First-principles data

1. Zr2SiGe [Fm-3m], at 12 GPa: SCAN density of states within about 0.2 eV of the Fermi level 1.158 states/eV per atom, mean Fermi velocity 3.609 10⁵ m/s